Calculated properties

Crystal & Space group & Case & Functional & Remark & Result \\
\hline
Co2Mn0.75Ti0.25Sn & No. 225 & random mixed crystal & r²SCAN & - & mixing energy per atom (ΔE_mix) 0.8 meV per atom; alloy interaction parameter 0.016 eV per shared site; net magnetic spin moment μ_spin 1.07 μB per atom; mass density 9.00 g/cm³; V/V_Vegard − 1 0.1 % \\
Sc2Te0.312Se2.688 & No. 70 & random mixed crystal & r2SCAN+rVV10 & - & mixing energy per atom (ΔE_mix) 8.5 meV per atom; alloy interaction parameter 0.152 eV per shared site; mass density 4.65 g/cm³; V/V_Vegard − 1 0.1 % \\
CdSeTe (Te fraction 0.625) & No. 186 & random mixed crystal & r2SCAN+rVV10 & - & mixing energy per atom (ΔE_mix) 10.1 meV per atom; alloy interaction parameter 0.086 eV per shared site; mass density 5.73 g/cm³; V/V_Vegard − 1 -0.2 % \\
Ba5Nb2Ta2O15 & P-3m1 & random alloy & r²SCAN & - & mixing energy per atom (ΔE_mix) -0.3 meV per atom; alloy interaction parameter -0.007 eV per shared site; mass density 7.09 g/cm³; V/V_Vegard − 1 0.0 % \\
Ca0.5Sr0.5SnO3 & No. 62 & random mixed crystal & r²SCAN & - & mixing energy per atom (ΔE_mix) 11.0 meV per atom; alloy interaction parameter 0.220 eV per shared site; mass density 5.96 g/cm³; V/V_Vegard − 1 0.3 % \\
Ni0.75Mg0.25Ta2O6 & No. 136 & random mixed crystal & r2SCAN+U & - & mixing energy per atom (ΔE_mix) 0.0 meV per atom; alloy interaction parameter 0.000 eV per shared site; mass density 8.26 g/cm³; V/V_Vegard − 1 0.0 % \\
Ag3Sn0.75Sb0.25 & No. 59 & random mixed crystal & r²SCAN & - & mixing energy per atom (ΔE_mix) -2.4 meV per atom; alloy interaction parameter -0.051 eV per shared site; mass density 9.69 g/cm³; V/V_Vegard − 1 0.0 % \\
Mg0.9Zn0.1SiAs2 & No. 122 & random mixed crystal & r²SCAN & - & mixing energy per atom (ΔE_mix) 3.5 meV per atom; alloy interaction parameter 0.155 eV per shared site; mass density 3.69 g/cm³; V/V_Vegard − 1 0.0 % \\
GaRhO3 & No. 167 & random mixed crystal & r²SCAN & - & mixing energy per atom (ΔE_mix) 23.8 meV per atom; alloy interaction parameter 0.238 eV per shared site; mass density 7.22 g/cm³; V/V_Vegard − 1 0.5 % \\
TaFe0.5Ru0.5P & No. 62 & random mixed crystal & r²SCAN & - & mixing energy per atom (ΔE_mix) 18.3 meV per atom; alloy interaction parameter 0.219 eV per shared site; mass density 12.15 g/cm³; V/V_Vegard − 1 0.4 % \\
GdTi0.5Cr0.5O3 & No. 62 & random mixed crystal & r2SCAN+U & - & mixing energy per atom (ΔE_mix) 5.3 meV per atom; alloy interaction parameter 0.106 eV per shared site; net magnetic spin moment μ_spin 1.00 μB per atom; mass density 7.34 g/cm³; V/V_Vegard − 1 0.2 % \\
Cr3Ge0.5Ir0.5 & No. 223 & random mixed crystal & r²SCAN & - & mixing energy per atom (ΔE_mix) -13.4 meV per atom; alloy interaction parameter -0.215 eV per shared site; net magnetic spin moment μ_spin 0.00 μB per atom; mass density 8.90 g/cm³; V/V_Vegard − 1 3.9 % \\
NiMn0.75Cu0.25F6 & No. 148 & random mixed crystal & r2SCAN+U & - & mixing energy per atom (ΔE_mix) 10.9 meV per atom; alloy interaction parameter 0.464 eV per shared site; net magnetic spin moment μ_spin 0.50 μB per atom; mass density 4.19 g/cm³; V/V_Vegard − 1 -0.2 % \\
GaSbAs (As fraction 0.889) & No. 216 & random mixed crystal & r2SCAN+rVV10 & - & mixing energy per atom (ΔE_mix) 10.7 meV per atom; alloy interaction parameter 0.217 eV per shared site; mass density 5.38 g/cm³; V/V_Vegard − 1 0.0 % \\
Mg0.631Sn0.369O & No. 225 & random mixed crystal & r²SCAN & The cell didn't keep the structure that is given, since its atoms moved up to 1.9 Å from their sites and it was strained by 4%, so its values are those of a distorted form & mixing energy per atom (ΔE_mix) 15.0 meV per atom; alloy interaction parameter 0.128 eV per shared site; mass density 4.74 g/cm³; V/V_Vegard − 1 13.8 % \\
GaAs0.964N0.036 & F-43m & random alloy & r²SCAN & - & mixing energy per atom (ΔE_mix) 29.0 meV per atom; alloy interaction parameter 1.655 eV per shared site; mass density 5.32 g/cm³; V/V_Vegard − 1 -0.1 % \\